Ti6IrBi in No. 200 was studied in DFT-r2SCAN, where its formation energy equals -0.4 eV atom⁻¹.
Within r2SCAN+U, CuFe(BO3)2 in No. 148 is found to have a formation energy of -1.9 eV atom⁻¹.
CaScAg2Ge2 in No. 164 was studied in MACE-MPA-0 (machine-learned potential), where its formation energy equals -0.5 eV atom⁻¹.
La2PdAuO6 in No. 148 was studied in DFT-PBEsol, where its formation energy equals -1.9 eV atom⁻¹.
CoTi2WN5 in No. 36 was studied in DFT-r2SCAN, where its formation energy equals -0.9 eV atom⁻¹.
NiZrS2 in Pnma was studied in DFT-r2SCAN, where its formation energy equals -1.4 eV atom⁻¹.
Within DFT-r2SCAN, VSn2TaTe5Se3 in Pm (remark: doubtful: it includes the strain energy of another functional's geometry) is found to have a formation energy of -0.4 eV atom⁻¹.
HfWO4 in Cmmm was studied in r2SCAN+U, where its formation energy equals -2.9 eV atom⁻¹.
Sr2PdCuN in No. 123 was studied in DFT-r2SCAN, where its formation energy equals -0.5 eV atom⁻¹.
FeNiPt2 in No. 139 was studied in DFT-r2SCAN, where its formation energy equals -0.3 eV atom⁻¹.
Within rev-vdW-DF2, La3FeNiAu2 in No. 8 (remark: not the ground state; doubtful: it includes the strain energy of another functional's geometry) is found to have a formation energy of -0.5 eV atom⁻¹.
Within DFT-r2SCAN, CuGa3Cr8Se16 in No. 115 is found to have a formation energy of -0.8 eV atom⁻¹.
Within r2SCAN+rVV10, InSb2O6 in No. 136 is found to have a formation energy of -1.6 eV atom⁻¹.
Ru2Hf2C3 in No. 12 was studied in DFT-PBEsol, where its formation energy equals -0.4 eV atom⁻¹.
Within DFT-r2SCAN, Hf2Rh3Zn2 in C2/m is found to have a formation energy of -0.8 eV atom⁻¹.
Ga2SSe2 in No. 8 was studied in DFT-r2SCAN, where its formation energy equals -0.7 eV atom⁻¹.